* TiZr6Bi in R-3: r2SCAN+D3(BJ)-ATM unit cell volume (hexagonal axes) 535.5 Å³, number of formula units Z 3
* BaZn₂AgSi in I4mm: WC volume of the unit cell (10 atoms) 209.4 Å³, volume per atom 20.94 Å³
* Sn3Ge5 in P-43m: SCAN unit cell volume 216.5 Å³, number of atoms in the cell 8, volume per atom 27.06 Å³
* Nb₄RhIr₃ in Pmmm: r2SCAN unit cell volume (8 atoms) 126.3 Å³
* HfMoGe in Pnma: BLYP volume of the conventional unit cell (12 atoms) 216.9 Å³, volume per atom 18.07 Å³
* Cd4SSe2Te in P-4m2: mBEEF unit-cell volume 238.6 Å³, number of formula units Z 1
* double perovskite Ca₂MnWO₆: PBEsol unit cell volume (20 atoms) 235.4 Å³
* Sc₃InAlN₅ in R3m: PET-OMAD-S (machine-learned potential) volume of the unit cell (hexagonal axes) 325.8 Å³, number of formula units Z 3, volume per atom 10.86 Å³
* GeW2O6 in I4/mmm: r2SCAN volume of the conventional unit cell 322.2 Å³, number of formula units Z 2, volume per atom 17.90 Å³
* L12 Fe₃Ge: PET-OMat-S (machine-learned potential) cell volume (Z = 1) 47.98 Å³
* Pd2InSb in Pmma: CHGNet 0.3.0 (machine-learned potential) volume of the conventional unit cell 165.4 Å³, number of formula units Z 2, volume per atom 20.68 Å³
* palmierite-type Ba₃Nb₂O₈: SevenNet-l3i5+D3(BJ) (machine-learned potential) conventional cell volume (hexagonal axes, 39 atoms) 690.3 Å³, volume per atom 17.70 Å³
* C₅H₉AuBr₃N in Pnma: r2SCAN+rVV10 conventional cell volume 1064 Å³, number of formula units Z 4
* MgBe₅SiC₄ in P-42m: r2SCAN cell volume V 92.73 Å³, number of atoms in the cell 11
* Th₄TiN₅ in Immm: PBEsol volume of the unit cell (20 atoms) 312.2 Å³
* LiLaNpO₅ in C2/c: r2SCAN+U volume of the conventional unit cell (32 atoms) 471.0 Å³
* Sr2TiSnO6 in P4/mmm: SevenNet-l3i5 (machine-learned potential) unit cell volume (Z = 1) 130.7 Å³, volume per atom 13.07 Å³
* Co₅Si₆ in Immm: PBEsol cell volume 240.6 Å³, number of formula units Z 2, volume per atom 10.94 Å³
* LiBiSe₃ in R-3c: PET-OMAD-S (machine-learned potential) volume of the unit cell (hexagonal axes, Z = 6) 719.8 Å³
* Ba₄Zn₂As₃P in Cm: HSE06 unit cell volume 604.6 Å³, number of atoms in the cell 20
* GeInSbS₄ in I-4m2: MACE-MPA-0 (machine-learned potential) unit cell volume 320.1 Å³, number of formula units Z 2
* Ta₁₀CuPd in P-1: HSE12s cell volume V (12 atoms) 208.7 Å³
* Li₂BaMn₂As₃ in P-4m2: r2SCAN unit cell volume (Z = 1) 171.6 Å³, volume per atom 21.45 Å³
* Na₂ThAs₂ in P-3m1: r2SCAN+rVV10 volume of the conventional unit cell 130.3 Å³, number of formula units Z 1